Computed values

Within r2SCAN+U, Cr2MoF8 [C2/m] is found to have a mean Bader basin volume (Cr) of 8.8 Å³, a mean Bader basin volume (Mo) of 13.0 Å³ and a mean Bader basin volume (F) of 13.6 Å³.

rhombohedral Nb6Cu7 [R-3m] was studied in r²SCAN, where its mean Bader basin volume (Nb) equals 15.9 Å³ and its mean Bader basin volume (Cu) equals 13.2 Å³.

Within r²SCAN, InSe2O5F [C2221] is found to have a mean Bader basin volume (In) of 11.6 Å³, a mean Bader basin volume (Se) of 15.5 Å³, a mean Bader basin volume (O) of 14.8 Å³ and a mean Bader basin volume (F) of 15.9 Å³.

monoclinic C6H10ClNO [C2/c] was studied in r2SCAN+rVV10, where its mean Bader basin volume (C) equals 7.5 Å³, its mean Bader basin volume (H) equals 6.2 Å³, its mean Bader basin volume (O) equals 17.8 Å³, its mean Bader basin volume (N) equals 13.1 Å³ and its mean Bader basin volume (Cl) equals 29.1 Å³.

Within r²SCAN, RbK2H3 [P-3m1] is found to have a mean Bader basin volume (Rb) of 31.2 Å³, a mean Bader basin volume (K) of 24.5 Å³ and a mean Bader basin volume (H) of 21.4 Å³.

Within r²SCAN, Ni4Pt5 [I4/mmm] is found to have a mean Bader basin volume (Ni) of 10.1 Å³ and a mean Bader basin volume (Pt) of 16.1 Å³.

orthorhombic Cu5ZnAl [Cmcm] was studied in r²SCAN, where its mean Bader basin volume (Cu) equals 13.8 Å³, its mean Bader basin volume (Zn) equals 12.8 Å³ and its mean Bader basin volume (Al) equals 7.4 Å³.

Within r²SCAN, F-samarium disilicate is found to have a mean Bader basin volume (Sm) of 15.6 Å³, a mean Bader basin volume (Si) of 2.8 Å³ and a mean Bader basin volume (O) of 15.9 Å³.